Calculated properties

tetragonal HfPd2Al (space group P4/mmm, tetragonal) / PET-OMAD-S (machine-learned potential) / cell volume per atom 15.7 Å³ per atom
orthorhombic CaLaAgTe2Se (space group Cmcm, orthorhombic) / r2SCAN+rVV10 (remark: without LO-TO splitting) / top zone-centre optical mode 163 1/cm
monoclinic Ca3In2Ga2 (space group C2/m, monoclinic) / r2SCAN (remark: metallic, and in good metals electrons carry most of the heat) / bulk/shear modulus ratio 1.52 / v_l 4.32 km s⁻¹ / shear-wave speed c_s 2.56 km s⁻¹ / mean acoustic wave velocity 2.83 km s⁻¹ / Debye temperature θ_D 280 K / minimum lattice thermal conductivity 0.58 W m⁻¹ K⁻¹
tau-boride Ta2Ni21B6, isolated Si solute atom / r2SCAN (remark: it replaces Ta) / dissolution energy at saturation 0.08 eV / volume change of the host lattice -4.1 Å³ per solute atom
orthorhombic MgFeB14 (space group Imma, orthorhombic) / r2SCAN / electron density-of-states effective mass 0.55 m₀ / electron effective density of states (Nc) at 300 K 1e+19 per cm³ / separation between the lowest conduction band and the next one of the same spin 0.16 eV / m_h* 6.7 m₀ / density-of-states mass m_d* for holes 11 m₀ / effective DOS N_v (T = 300 K) 8.6e+20 per cm³
cubic TiAuIn (space group F-43m, cubic) / r2SCAN with spin–orbit coupling / valence-band Δ_SO 0.39 eV / spin-orbit-induced spin splitting in the valence band 0.00 meV / spin splitting of the conduction band 24 meV / spin-splitting strength α in the conduction band 0.44 eV Å
trigonal Pt2Ga2Te5 (space group P3m1, trigonal) / r2SCAN+rVV10 / formation energy per atom -0.43 eV atom⁻¹
monoclinic HfZrTiNi3PdAs4 (space group Pm, monoclinic) / r2SCAN / maximum ρλ over the transport axes 235 ×10⁻¹⁶ Ω m²
Cs2TiBr2F4 (space group I4/mmm) / r2SCAN+rVV10 / V_zz(F) 2.97 ×10²¹ V/m² / EFG asymmetry parameter η at the F site 0.52
alpha-TiNBr, conduction electrons / r2SCAN with spin–orbit coupling (remark: The undoped crystal's own electrons and holes change the coefficient by 10 μV/K or more up to 10¹⁸ per cm³ at 900 K, and the second set's often at heavier doping and lower temperature too. Those values hang on the gap, and on giving electrons and holes the same relaxation time. r2SCAN usually makes a gap too narrow. HSE06 gives these bands a gap of 1.61 eV) / S (900 K, doping 1e+18 cm⁻³) -428 μV/K / S (900 K, doping 1e+19 cm⁻³) -375 μV/K / S (900 K, doping 1e+20 cm⁻³) -182 μV/K / S (900 K, doping 1e+21 cm⁻³) -39 μV/K
Mn2TiSn (space group Fm-3m) / r2SCAN / real part of the dielectric function at 633 nm -2.3 / imaginary permittivity ε″ at 633 nm 23
orthorhombic Hf2Fe2Al (space group Immm, orthorhombic) / r2SCAN / Fe-projected spin moment magnitude from a calculation with spin-orbit coupling 1.79 μ_B